Calculated properties

formula, space group, system, method, remark, result
Sn3MoO6, C2/c, -, hybrid DFT (HSE06), -, calculated band gap 2.20 eV
NiPt(NH3)4(C2O4)2·4H2O, I222, -, hybrid DFT (HSE06), -, calculated minimum direct band gap 4.67 eV; calculated Eg^SOC 4.31 eV
AgSn2Sb3, Cm, -, MACE-MPA-0 (machine-learned potential), -, lowest q = 0 optical phonon frequency ν_opt (minus sign if imaginary) 23.11 cm-1
orthorhombic copper(II) selenide, -, (100) facet, DFT (r2SCAN), -, vacuum work function 5.41 eV
strontium copper oxychloride, I4/mmm, 300 K, DFT (r2SCAN), -, median heat-carrier MFP 15 nm; median group speed of heat-conducting phonon modes 2.8 km s⁻¹; median phonon lifetime (heat-carrying modes) 5.2 ps
NbPd6Cu, P4/mmm, "neutral Pd on the Cu site (PdCu), 32-atom supercell", DFT (PBEsol), -, density of states N(E) averaged over approximately EF ± 0.4 eV 0.794 states/eV per atom
C12H10CdN6O3, P-1, -, r2SCAN+rVV10, -, energy above the convex hull 211 meV/atom; E_coh per atom 5.02 eV/atom; theoretical density 2.08 g/cm³
MgAg2GeO4, I-4, "(100) facet, 10.0 Å thick film", HSE12s, -, valence band maximum below the vacuum level 7.25 eV
HgAl2Te4, I-4, -, derived from a search for surface states (r2SCAN+rVV10), may differ on a face or cut of like energy, "semi-local surface gap normalised to the bulk value, Eg,surf/Eg,bulk 75 %"
double perovskite barium magnesium tungstate, Fm-3m, Nb replacing W (NbW), r2SCAN with HSE06 band edges, -, luminescence band width at 300 K for capture of an electron by the defect with charge 0 0.60 eV
(ClF6)(BF4), P4/n, -, "diffusion Monte Carlo on cohesion (with LDA's fixed nodes, against r2SCAN)", -, cohesive energy correction ΔE_coh from diffusion quantum Monte Carlo -0.13 eV/atom
In3AlP3Bi, R3m, -, DFT (PBEsol), -, "lowest q = 0 optical phonon frequency ν_opt (minus sign if imaginary) 43.36 cm-1; lattice thermal conductivity (κxx + κyy + κzz)/3 at 300 K 8.526 W/m·K; κL perpendicular to c at 300 K 7.809 W/m·K; c-axis lattice thermal conductivity at 300 K 9.961 W/m·K; isotopically pure lattice thermal conductivity κ_pure at 300 K, averaged over x, y and z 8.539 W/m·K"
Nb2Mo2O11, Cm, -, DFT (r2SCAN), -, cell volume per atom 14.1 Å³/atom
ZnTl2SiP4, I-42m, -, mTASK, -, calculated band gap 1.20 eV
FeAl2, Fddd, at 600 K, DFT (r2SCAN), -, phonon frequency below which 50% of the heat is carried 136 cm-1; phonon frequency below which 90% of the heat is carried 304 cm-1
Y3Ir2In, P4/mmm, -, DFT (r2SCAN), -, unscreened free-electron (Drude) plasma energy 4.47 eV; lowest principal unscreened plasma frequency 4.41 eV; lowest plasmon frequency 11.45 eV; localized surface plasmon resonance quality factor −ε1/ε2 at 633 nm 0.22; percentage of solar radiation absorbed by an opaque slab 42 %; luminous transmittance T_lum for a 10 nm thin film 34 %